Compound  Symmetry  System  Method  Remark  Result
tetragonal Pd₂AuAl₃  No. 123  -  r2SCAN  -  electrons per atom (filled shells, Pd 4d) 9.4; band centre from the Fermi level (filled shells, Pd 4d) -4.24 eV; electrons per atom (filled shells, Au 5d) 9.6; band centre from the Fermi level (filled shells, Au 5d) -6.07 eV; electrons per atom (filled shells, Al 3p) 2.3; band centre from the Fermi level (filled shells, Al 3p) -4.64 eV
tetragonal La₃SbN  No. 127  -  r²SCAN+rVV10  -  resistivity times mean free path along worst axis 19.1 ×10⁻¹⁶ Ω m²
monoclinic Zr₂IrAl  No. 11  -  r2SCAN  -  unscreened plasma energy of free electrons 2.94 eV; least unscreened plasma energy over polarisations 2.45 eV; lowest plasmon 16.84 eV; sunlight absorbed by an opaque piece 46 %; daylight through a 10 nm film 24 %; width of hyperbolic range 0.00 eV
monoclinic Sr₃Ga₃Al  No. 12  -  r2SCAN  -  mean Bader charge (Sr) 1.28 e; mean Bader charge (Ga) -1.33 e; mean Bader charge (Al) 0.13 e
orthorhombic Sr₃Fe₂O₅  No. 71  T = 300 K  r²SCAN+U  -  lattice thermal conductivity within one 100 nm grain (a) 3.7 W/(m K); lattice thermal conductivity within one 100 nm grain (b) 4.8 W/(m K); lattice thermal conductivity within one 100 nm grain (c) 3.2 W/(m K)
cubic TbPd₄Au  No. 216  -  SevenNet-0 (machine-learned potential)  -  bulk modulus 132 GPa
triclinic CuFe₂I₆Br₂  No. 2  -  r²SCAN+U+rVV10  -  calculated band gap 0.40 eV
triclinic Ba₂(Se₂O₅)(SeO₃)  No. 2  -  r2SCAN  has imaginary modes  electronic permittivity 2.95; refractive index 1.72; birefringence 0.144; reflectance below the gap 0.070; electronic polarisability 23.5 Å³ per formula unit; highest polar longitudinal frequency 876 cm-1
CoPaUS4  P-1  -  r²SCAN shifted to the HSE06 gap  -  refractive index at 589 nm (at 21° from c) 2.41; refractive index at 589 nm (at 42° from b) 3.00; refractive index at 589 nm (at 19° from a) 3.19
keutschite (AgCu₂AsS₄)  -  CB electrons  HSE06+SOC  -  Seebeck coefficient at 300 K (doping 1e+18 per cm³) -336 μV/K; Seebeck coefficient at 300 K (doping 1e+19 per cm³) -185 μV/K; Seebeck coefficient at 300 K (doping 1e+20 per cm³) -108 μV/K; Seebeck coefficient at 300 K (doping 1e+21 per cm³) -41 μV/K
HgGa2O4  Fd-3m  -  r²SCAN+rVV10  -  bulk modulus 181 GPa
monoclinic La(CN₂)Cl  No. 11  -  r²SCAN shifted to the HSE06 gap  -  refractive index at 589 nm (nearly perpendicular to the ab plane) 1.94; refractive index at 589 nm (along b) 1.95; refractive index at 589 nm (at 9° from a) 2.41
tetragonal Fe₃Pd  No. 123  -  r2SCAN  -  formation energy -0.05 eV per atom
rhombohedral (As₂)(S₆)₂(As₄O₆)₂  No. 166  (0001) surface  r²SCAN+rVV10  -  surface ionization energy 6.14 eV
TiO2  -  Cl migration by the interstitial mechanism, rutile, charge -1  r2SCAN  r2SCAN's barrier changed by +0.42 eV from the smaller supercell to the larger, so it may not be converged in the cell's size; In r2SCAN another form that isn't compact lies up to 0.5 eV below the one that the barrier counts from; this method missed its lab check  migration barrier (in all three dimensions) 1.44 eV
InB3As2Sb2  P-4m2  on the lattice of InB3P2Sb2  PBEsol  -  lowest optical phonon at the zone centre (negative if imaginary) 36.65 cm⁻¹
tetragonal YCu₄Ga₂  No. 139  -  PBEsol  -  density of states within about 0.4 eV of the Fermi level 0.327 states/eV per atom
tetragonal In₄AlAs₅  No. 119  -  B3PW91  -  calculated smallest direct gap 0.965 eV
tetragonal Li₃Au₄Al  No. 139  -  r2SCAN  -  nearest neighbours (Li–Au) 2.68 Å; nearest neighbours (Au–Al) 2.69 Å
RbGdSe2  R-3m  -  r²SCAN+rVV10  -  magnetic moment 0.00 μB per atom
triclinic CdAl₂Te₂Se₂  No. 1  -  r²SCAN+rVV10  -  volume 28.9 Å³ per atom
triclinic Ag₄SnGe₃P₄H₁₂I₈Br₄  No. 1  -  HSEsol  -  volume 24.8 Å³ per atom
BaAgScS3  Pnma  S vacancy, site 4c at 0.11 0.25 0.86, in the growth that favours it most  r²SCAN with HSE06 band edges  further charges may be stable  formation energy with Fermi level in mid gap 1.66 eV
monoclinic Ba₂CdBr₆  No. 14  -  r²SCAN+rVV10  -  mean Bader basin volume (Ba) 26.9 Å³; mean Bader basin volume (Cd) 16.7 Å³; mean Bader basin volume (Br) 37.2 Å³
monoclinic BaAu₂Bi₂  No. 11  -  r²SCAN+rVV10  -  states at the Fermi level per eV per atom of its element (Ba 5d) 0.27; states at the Fermi level per eV per atom of its element (Au 5d) 0.10; states at the Fermi level per eV per atom of its element (Bi 6s) 0.021; states at the Fermi level per eV per atom of its element (Bi 6p) 0.48
trigonal ZnMnF₆  No. 163  -  r²SCAN+U  -  vibrational free energy (50 K) 59 meV/atom; vibrational free energy (100 K) 57 meV/atom; vibrational free energy (200 K) 47 meV/atom; vibrational free energy (298 K) 29 meV/atom; vibrational free energy (600 K) -64 meV/atom; vibrational free energy (1000 K) -243 meV/atom
BaZr2F10  C2/c  electrons  HSE06+SOC  -  Seebeck coefficient at 600 K (doping 1e+18 per cm³) -735 μV/K; Seebeck coefficient at 600 K (doping 1e+19 per cm³) -537 μV/K; Seebeck coefficient at 600 K (doping 1e+20 per cm³) -338 μV/K; Seebeck coefficient at 600 K (doping 1e+21 per cm³) -143 μV/K
cubic Ba₂PtHfO₆  No. 225  T = 600 K  r2SCAN  -  lattice thermal conductivity 4.3 W/(m K); isotopically pure lattice thermal conductivity 4.3 W/(m K); lattice thermal conductivity in 100 nm grains 3.4 W/(m K); lattice thermal diffusivity 1.5 mm²/s; isochoric heat capacity 2.84 MJ/(m³ K); heat capacity weighted anharmonic linewidth percent of frequency 3.5
monoclinic CsBiO₂  No. 15  hole transport  r²SCAN+SOC  -  highest power factor over relaxation time (300 K) 13 ×10¹⁰ W/(m K² s); highest power factor over relaxation time (600 K) 23 ×10¹⁰ W/(m K² s); highest power factor over relaxation time (900 K) 27 ×10¹⁰ W/(m K² s)
trigonal FrRbAg₂Te₂  No. 164  -  r2SCAN  -  lowest optical phonon at the zone centre (negative if imaginary) 35.23 cm⁻¹
tetragonal NiPd₅Se  No. 123  -  r2SCAN  -  magnetic moment 0.00 μB per atom
orthorhombic Sr₃Pd₂Au₃  No. 63  -  r2SCAN  -  plasma frequency 2.99 eV; rms Fermi velocity 5.26 ×10⁵ m/s; resistivity times mean free path 31.6 ×10⁻¹⁶ Ω m²; lowest plasma frequency 2.65 eV; highest plasma frequency 3.39 eV; resistivity times mean free path along best axis 28.6 ×10⁻¹⁶ Ω m²